First-principles data

compound  symmetry  case  method  remark  result
InTaOBr2Cl2  C2  -  HSE06  -  calculated band gap of the monolayer 1.94 eV
calcium manganate  P6₃22  -  r2SCAN+U shifted to the HSE06 gap  -  refractive index perpendicular to the c axis at 589 nm 2.07; index of refraction for c-polarized light (589 nm) 2.37
(110)-oriented Ta₄C₃N surface  Pm-3m  terminated by a half-occupied layer of Ta₂C₂ over Ta₂CN  r2SCAN  -  WF 3.81 eV
cubic aluminium nitride  F-43m  -  r2SCAN  signs depend on the cell's orientation  piezoelectric coefficient e14 0.51 C/m²
MnFe₁₁B₆  Fmm2  -  r2SCAN  -  largest local moment 2.61 μB; net magnetization 1.99 T; modulus of the electron spin polarization P(EF) 43 %; E(lowest non-FM order) − E(FM) 121 meV per magnetic atom
MoRhPt₂  Pmm2  -  r2SCAN  -  average interband dielectric loss factor ε″ over the 800–2500 nm band 59
TaSiC₂  Pmm2  using the GeSiC₂ cell parameters  PBEsol  -  average DOS within approximately ±0.2 eV of the Fermi level 0.253 states/eV per atom; Fermi-surface average of vF 5.675 10⁵ m/s
(110)-oriented W₄Ir₅Zn surface  P4/mmm  slab thickness = 7.8 Å  HSE06  -  average DOS within approximately ±0.2 eV of the Fermi level 0.578 states/eV per atom
CeV₃(BO₃)₄  R32  -  r2SCAN+U  -  electron occupation of the 5d subshell per cerium atom 1.1; occupied Ce 5d band centre relative to the VBM -5.34 eV; electron occupation of the 4f subshell per cerium atom 1.2; occupied Ce 4f band centre relative to the VBM -0.22 eV; electron occupation of the 3d subshell per vanadium atom 3.1; occupied V 3d band centre relative to the VBM -2.75 eV
Co2RuAl3  P4/mmm  -  mBEEF  -  formation enthalpy -0.74 eV atom⁻¹
tetragonal Cu₂ZnSnSe₄(100)/cubic InP(100)  -  -  r2SCAN+rVV10  -  minimum distance across the interface d_min 2.23 Å
In₆MoO₁₂  R-3  -  phonons at Γ and the response to a field (r2SCAN)  -  total (electronic + ionic) dielectric constant passed to AMSET 73.5; effective polar optical phonon energy 58 meV